DFT results

compound	symmetry	theory	result
Ba3BiRh2O9	P-3m1	r2SCAN	EFG Vzz (Bi) -1.36 ×10²¹ V/m²; bismuth electric field gradient (EFG) asymmetry parameter 0.00; magnitude of CQ(Bi) 13.8 MHz; highest NQR transition frequency for Bi 2.31 MHz; EFG Vzz (Rh) -0.31 ×10²¹ V/m²; rhodium electric field gradient (EFG) asymmetry parameter 0.00
tetragonal Hf2Ni2Sb	P4/mbm, no. 127	r2SCAN	EFG Vzz (Hf) -25.3 ×10²¹ V/m²; hafnium electric field gradient (EFG) asymmetry parameter 0.71; magnitude of CQ(Hf) 2059 MHz; highest NQR transition frequency for Hf 417 MHz; EFG Vzz (Ni) 2.78 ×10²¹ V/m²; nickel electric field gradient (EFG) asymmetry parameter 0.80
Cs3Sc2PuTe6	C2/m	r²SCAN+rVV10	EFG Vzz (Sc) -0.093 ×10²¹ V/m²; scandium electric field gradient (EFG) asymmetry parameter 0.96; magnitude of CQ(Sc) 0.497 MHz; highest NQR transition frequency for Sc 0.096 MHz
tetragonal La5Pd2In19	P4/mmm, no. 123	r2SCAN	EFG Vzz (Pd) -1.71 ×10²¹ V/m²; palladium electric field gradient (EFG) asymmetry parameter 0.00; magnitude of CQ(Pd) 27.3 MHz; highest NQR transition frequency for Pd 8.20 MHz
triclinic Ag2AuSn2	P-1, no. 2	r2SCAN	EFG Vzz (Ag) -3.99 ×10²¹ V/m²; EFG Vzz (Sn) -4.71 ×10²¹ V/m²; tin electric field gradient (EFG) asymmetry parameter 0.46
Y2CuAu4Ga3	P-4m2	r2SCAN	EFG Vzz (Y) 2.55 ×10²¹ V/m²; yttrium electric field gradient (EFG) asymmetry parameter 0.22; EFG Vzz (Cu) 0.34 ×10²¹ V/m²; copper electric field gradient (EFG) asymmetry parameter 0.00; magnitude of CQ(Cu) 1.82 MHz; highest NQR transition frequency for Cu 0.911 MHz
rhombohedral CsMg2In2Cl7	R32, no. 155	r²SCAN+rVV10	EFG Vzz (Cs) -2.12 ×10²¹ V/m²; cesium electric field gradient (EFG) asymmetry parameter 0.00; magnitude of CQ(Cs) 0.176 MHz; highest NQR transition frequency for Cs 0.038 MHz; EFG Vzz (Mg) 1.17 ×10²¹ V/m²; magnesium electric field gradient (EFG) asymmetry parameter 0.00
Sr2CdZnO2Se2	P3m1	r2SCAN	EFG Vzz (Cd) -10.4 ×10²¹ V/m²; cadmium electric field gradient (EFG) asymmetry parameter 0.00; EFG Vzz (Zn) -7.60 ×10²¹ V/m²; zinc electric field gradient (EFG) asymmetry parameter 0.00; magnitude of CQ(Zn) 22.4 MHz; highest NQR transition frequency for Zn 6.72 MHz
LaYInGa	P4mm	r2SCAN	EFG Vzz (In) -0.86 ×10²¹ V/m²; indium electric field gradient (EFG) asymmetry parameter 0.00; magnitude of CQ(In) 16.1 MHz; highest NQR transition frequency for In 2.69 MHz; EFG Vzz (Ga) 0.11 ×10²¹ V/m²; gallium electric field gradient (EFG) asymmetry parameter 0.00
monoclinic Y4As2TeSe	P2/m, no. 10	r²SCAN+rVV10	EFG Vzz (Te) 1.13 ×10²¹ V/m²; tellurium electric field gradient (EFG) asymmetry parameter 0.65; EFG Vzz (Se) -1.04 ×10²¹ V/m²; selenium electric field gradient (EFG) asymmetry parameter 0.47
orthorhombic CsCuZrSeS2	Cmcm, no. 63	r²SCAN+rVV10	EFG Vzz (Cs) -8.50 ×10²¹ V/m²; cesium electric field gradient (EFG) asymmetry parameter 0.87; magnitude of CQ(Cs) 0.705 MHz; highest NQR transition frequency for Cs 0.139 MHz; EFG Vzz (Cu) 0.41 ×10²¹ V/m²; copper electric field gradient (EFG) asymmetry parameter 0.86
orthorhombic CuPdO2	Pmmm, no. 47	r²SCAN+U	EFG Vzz (Cu) 2.11 ×10²¹ V/m²; copper electric field gradient (EFG) asymmetry parameter 0.69; magnitude of CQ(Cu) 11.2 MHz; highest NQR transition frequency for Cu 6.03 MHz; EFG Vzz (O) -2.23 ×10²¹ V/m²; oxygen electric field gradient (EFG) asymmetry parameter 0.06
HfMnIr2	Pmmm	r2SCAN	EFG Vzz (Mn) -0.72 ×10²¹ V/m²
monoclinic La6C2NCl3	C2/m, no. 12	r2SCAN	EFG Vzz (C) 0.55 ×10²¹ V/m²; carbon electric field gradient (EFG) asymmetry parameter 0.02; EFG Vzz (N) 0.47 ×10²¹ V/m²; nitrogen electric field gradient (EFG) asymmetry parameter 0.13; magnitude of CQ(N) 0.231 MHz; highest NQR transition frequency for N 0.181 MHz
rhombohedral La2Ni15Ag2	R-3m, no. 166	r2SCAN	EFG Vzz (La) 6.41 ×10²¹ V/m²; lanthanum electric field gradient (EFG) asymmetry parameter 0.00; magnitude of CQ(La) 31.9 MHz; highest NQR transition frequency for La 6.84 MHz; EFG Vzz (Ag) 8.73 ×10²¹ V/m²; silver electric field gradient (EFG) asymmetry parameter 0.00
rhombohedral CsNaHg2I6	R-3, no. 148	r²SCAN+rVV10	EFG Vzz (Cs) -6.45 ×10²¹ V/m²; cesium electric field gradient (EFG) asymmetry parameter 0.00; magnitude of CQ(Cs) 0.535 MHz; highest NQR transition frequency for Cs 0.115 MHz; EFG Vzz (Na) 0.023 ×10²¹ V/m²; sodium electric field gradient (EFG) asymmetry parameter 0.00